Calculated properties

| Compound | Space group | Method | Remark | Result |
|---|---|---|---|---|
| O5 Pd1 Sr1 V1 | P-1, triclinic | r2SCAN shifted to the HSE06 gap | - | computed absorption threshold measured from the band-gap energy 0.04 eV; absorption threshold for vertical transitions at α = 10 μm⁻¹ 1.87 eV; ideal PCE at 0.5 μm absorber thickness (direct transitions only) 25.1 % |
| Ge1 O5 Sn3 | P21, monoclinic | r2SCAN shifted to the HSE06 gap | - | computed absorption threshold measured from the band-gap energy 0.51 eV; absorption threshold for vertical transitions at α = 10 μm⁻¹ 3.08 eV; absorption coefficient at 589 nm from direct transitions 0.00 per μm; ideal PCE at 0.5 μm absorber thickness (direct transitions only) 5.9 % |
| rhombohedral double perovskite Sr2CrOsO6 | - | r2SCAN+U shifted to the HSE06 gap | - | computed absorption threshold measured from the band-gap energy 0.95 eV; absorption threshold for vertical transitions at α = 10 μm⁻¹ 3.40 eV; absorption coefficient at 589 nm from direct transitions 0.00 per μm; ideal PCE at 0.5 μm absorber thickness (direct transitions only) 2.3 % |
| Ag1 Hf2 Na3 Se6 | C2/m, monoclinic | r2SCAN shifted to the HSE06 gap | - | computed absorption threshold measured from the band-gap energy 0.30 eV; absorption threshold for vertical transitions at α = 10 μm⁻¹ 2.49 eV; absorption coefficient at 589 nm from direct transitions 0.0064 per μm; ideal PCE at 0.5 μm absorber thickness (direct transitions only) 13.9 % |
| Ag2 S1 Te1 | P21, monoclinic | r2SCAN shifted to the HSE06 gap | - | computed absorption threshold measured from the band-gap energy 0.45 eV; absorption threshold for vertical transitions at α = 10 μm⁻¹ 1.92 eV; absorption coefficient at 589 nm from direct transitions 18 per μm; ideal PCE at 0.5 μm absorber thickness (direct transitions only) 19.9 % |
| Ag2 F6 Pd1 | P-31m, trigonal | r2SCAN shifted to the HSE06 gap | - | computed absorption threshold measured from the band-gap energy 0.04 eV; absorption threshold for vertical transitions at α = 10 μm⁻¹ 2.33 eV; absorption coefficient at 589 nm from direct transitions 0.00 per μm; ideal PCE at 0.5 μm absorber thickness (direct transitions only) 15.9 % |
| Cl7 Nb3 O2 Ti1 | C2/c, monoclinic | r2SCAN+U shifted to the HSE06 gap | - | computed absorption threshold measured from the band-gap energy 0.16 eV; absorption threshold for vertical transitions at α = 10 μm⁻¹ 2.82 eV; absorption coefficient at 589 nm from direct transitions 1.7 per μm; ideal PCE at 0.5 μm absorber thickness (direct transitions only) 17.9 % |
| Hg1 Mg1 Te2 | C2/c, monoclinic | r2SCAN+rVV10 shifted to the HSE06 gap | - | computed absorption threshold measured from the band-gap energy 0.32 eV; absorption threshold for vertical transitions at α = 10 μm⁻¹ 2.49 eV; absorption coefficient at 589 nm from direct transitions 0.00 per μm; ideal PCE at 0.5 μm absorber thickness (direct transitions only) 14.7 % |
| C14H12FNO2 | Pc | r2SCAN+rVV10 shifted to the HSE06 gap | - | computed absorption threshold measured from the band-gap energy 0.04 eV; absorption threshold for vertical transitions at α = 10 μm⁻¹ 3.66 eV; absorption coefficient at 589 nm from direct transitions 0.00 per μm |
| Ca1 Se5 Sn4 | Immm, orthorhombic | r2SCAN shifted to the HSE06 gap with spin–orbit coupling | - | computed absorption threshold measured from the band-gap energy 0.12 eV; absorption threshold for vertical transitions at α = 10 μm⁻¹ 1.22 eV; absorption coefficient at 589 nm from direct transitions 54 per μm; ideal PCE at 0.5 μm absorber thickness (direct transitions only) 2.7 % |
| Ag2 S4 Si1 Zn1 | Pmn21, orthorhombic | r2SCAN shifted to the HSE06 gap | - | computed absorption threshold measured from the band-gap energy 0.44 eV; absorption threshold for vertical transitions at α = 10 μm⁻¹ 4.19 eV; absorption coefficient at 589 nm from direct transitions 0.00 per μm; ideal PCE at 0.5 μm absorber thickness (direct transitions only) 6.2 % |
| NiPdTeO6 | P42nm | r2SCAN+U shifted to the HSE06 gap | - | computed absorption threshold measured from the band-gap energy 0.35 eV; absorption threshold for vertical transitions at α = 10 μm⁻¹ 2.52 eV; absorption coefficient at 589 nm from direct transitions 0.052 per μm; ideal PCE at 0.5 μm absorber thickness (direct transitions only) 15.4 % |
| Cr1 S6 Ti2 Tl2 | P-1, triclinic | r2SCAN shifted to the HSE06 gap | - | computed absorption threshold measured from the band-gap energy 0.05 eV; absorption threshold for vertical transitions at α = 10 μm⁻¹ 1.70 eV; ideal PCE at 0.5 μm absorber thickness (direct transitions only) 30.3 % |
| LiEuBS3 | Pnma | r2SCAN shifted to the HSE06 gap | - | computed absorption threshold measured from the band-gap energy 0.00 eV; absorption threshold for vertical transitions at α = 10 μm⁻¹ 2.37 eV; absorption coefficient at 589 nm from direct transitions 5.1 per μm; ideal PCE at 0.5 μm absorber thickness (direct transitions only) 21.0 % |
| Ag1 Hg1 I1 S1 | Pmma, orthorhombic | r2SCAN+rVV10 shifted to the HSE06 gap | - | computed absorption threshold measured from the band-gap energy 0.18 eV; absorption threshold for vertical transitions at α = 10 μm⁻¹ 3.44 eV; absorption coefficient at 589 nm from direct transitions 0.00 per μm; ideal PCE at 0.5 μm absorber thickness (direct transitions only) 11.3 % |
| O6 Sn3 W1 | C2/c, monoclinic | r2SCAN+rVV10 shifted to the HSE06 gap | - | computed absorption threshold measured from the band-gap energy 0.08 eV; absorption threshold for vertical transitions at α = 10 μm⁻¹ 3.11 eV; absorption coefficient at 589 nm from direct transitions 0.00 per μm; ideal PCE at 0.5 μm absorber thickness (direct transitions only) 7.9 % |
| Au1 Ba1 Gd1 Te3 | Cmcm, orthorhombic | r2SCAN+rVV10 shifted to the HSE06 gap | - | computed absorption threshold measured from the band-gap energy 0.45 eV; absorption threshold for vertical transitions at α = 10 μm⁻¹ 2.48 eV; absorption coefficient at 589 nm from direct transitions 4.0 per μm; ideal PCE at 0.5 μm absorber thickness (direct transitions only) 20.0 % |
| Ca1 Gd1 Li1 S3 | C2/m, monoclinic | r2SCAN shifted to the HSE06 gap | - | computed absorption threshold measured from the band-gap energy 0.49 eV; absorption threshold for vertical transitions at α = 10 μm⁻¹ 3.57 eV; absorption coefficient at 589 nm from direct transitions 0.00 per μm; ideal PCE at 0.5 μm absorber thickness (direct transitions only) 5.0 % |
| CsRbZn2Sb2 | P-3m1 | r2SCAN+rVV10 shifted to the HSE06 gap | - | computed absorption threshold measured from the band-gap energy 0.03 eV; absorption threshold for vertical transitions at α = 10 μm⁻¹ 1.55 eV; ideal PCE at 0.5 μm absorber thickness (direct transitions only) 31.8 % |
| Bi1 O6 Sb1 V1 | C2/c, monoclinic | r2SCAN+U shifted to the HSE06 gap | - | computed absorption threshold measured from the band-gap energy 0.34 eV; absorption threshold for vertical transitions at α = 10 μm⁻¹ 3.69 eV; absorption coefficient at 589 nm from direct transitions 0.00 per μm; ideal PCE at 0.5 μm absorber thickness (direct transitions only) 9.9 % |
| Cu1 O6 Sc1 Te1 | P42nm, tetragonal | r2SCAN shifted to the HSE06 gap | - | computed absorption threshold measured from the band-gap energy 0.26 eV; absorption threshold for vertical transitions at α = 10 μm⁻¹ 2.43 eV; absorption coefficient at 589 nm from direct transitions 0.20 per μm; ideal PCE at 0.5 μm absorber thickness (direct transitions only) 16.5 % |
| Cl12 Cs4 In1 Sb1 | P4/mmm, tetragonal | r2SCAN+rVV10 shifted to the HSE06 gap | - | computed absorption threshold measured from the band-gap energy 0.28 eV; absorption threshold for vertical transitions at α = 10 μm⁻¹ 6.04 eV; absorption coefficient at 589 nm from direct transitions 0.00 per μm; ideal PCE at 0.5 μm absorber thickness (direct transitions only) 11.8 % |
| BaCe2ZnP4 | Cmcm | r2SCAN+rVV10 shifted to the HSE06 gap | - | computed absorption threshold measured from the band-gap energy 0.20 eV; absorption threshold for vertical transitions at α = 10 μm⁻¹ 1.34 eV; absorption coefficient at 589 nm from direct transitions 49 per μm; ideal PCE at 0.5 μm absorber thickness (direct transitions only) 25.4 % |
| Br8 Ca1 Na2 Np1 | P2/m, monoclinic | r2SCAN+rVV10 shifted to the HSE06 gap | - | computed absorption threshold measured from the band-gap energy 0.03 eV; absorption threshold for vertical transitions at α = 10 μm⁻¹ 5.07 eV; absorption coefficient at 589 nm from direct transitions 0.00 per μm; ideal PCE at 0.5 μm absorber thickness (direct transitions only) 13.1 % |
| Cs1 I6 Pb1 V1 | P1, triclinic | r2SCAN+U+rVV10 shifted to the HSE06 gap | - | computed absorption threshold measured from the band-gap energy 0.04 eV; absorption threshold for vertical transitions at α = 10 μm⁻¹ 3.31 eV; absorption coefficient at 589 nm from direct transitions 7.3 per μm; ideal PCE at 0.5 μm absorber thickness (direct transitions only) 25.7 % |
| Al2 B28 Be1 | P1, triclinic | r2SCAN shifted to the HSE06 gap | - | computed absorption threshold measured from the band-gap energy 0.70 eV; absorption threshold for vertical transitions at α = 10 μm⁻¹ 3.24 eV; absorption coefficient at 589 nm from direct transitions 1.7 per μm; ideal PCE at 0.5 μm absorber thickness (direct transitions only) 14.8 % |
| Cs2 Nd1 Se4 Sm1 | P2/m, monoclinic | r2SCAN+rVV10 shifted to the HSE06 gap | 4f levels left out | computed absorption threshold measured from the band-gap energy 0.53 eV; absorption threshold for vertical transitions at α = 10 μm⁻¹ 3.21 eV; absorption coefficient at 589 nm from direct transitions 0.00 per μm; ideal PCE at 0.5 μm absorber thickness (direct transitions only) 3.0 % |
| C1 Cl14 Zr6 | Cmce, orthorhombic | r2SCAN shifted to the HSE06 gap | - | computed absorption threshold measured from the band-gap energy 0.07 eV; absorption threshold for vertical transitions at α = 10 μm⁻¹ 2.12 eV; absorption coefficient at 589 nm from direct transitions 8.5 per μm; ideal PCE at 0.5 μm absorber thickness (direct transitions only) 18.7 % |
| Ba2 Co1 O6 Ta1 | I4/mmm, tetragonal | r2SCAN+U shifted to the HSE06 gap | - | computed absorption threshold measured from the band-gap energy 0.06 eV; absorption threshold for vertical transitions at α = 10 μm⁻¹ 2.88 eV; absorption coefficient at 589 nm from direct transitions 0.00 per μm; ideal PCE at 0.5 μm absorber thickness (direct transitions only) 9.4 % |
| Cr1 Mg2 N4 Zn1 | I-42m, tetragonal | r2SCAN shifted to the HSE06 gap | - | computed absorption threshold measured from the band-gap energy 0.92 eV; absorption threshold for vertical transitions at α = 10 μm⁻¹ 2.87 eV; absorption coefficient at 589 nm from direct transitions 0.00 per μm; ideal PCE at 0.5 μm absorber thickness (direct transitions only) 4.1 % |
| Fe1 K1 O5 Pa1 | C2/c, monoclinic | r2SCAN+U shifted to the HSE06 gap | - | computed absorption threshold measured from the band-gap energy 0.10 eV; absorption threshold for vertical transitions at α = 10 μm⁻¹ 1.94 eV; absorption coefficient at 589 nm from direct transitions 16 per μm; ideal PCE at 0.5 μm absorber thickness (direct transitions only) 25.9 % |
| Pb5 S1 Te4 | R-3m, rhombohedral | r2SCAN+rVV10 shifted to the HSE06 gap | - | computed absorption threshold measured from the band-gap energy 0.26 eV; absorption threshold for vertical transitions at α = 10 μm⁻¹ 1.69 eV; absorption coefficient at 589 nm from direct transitions 54 per μm; ideal PCE at 0.5 μm absorber thickness (direct transitions only) 25.3 % |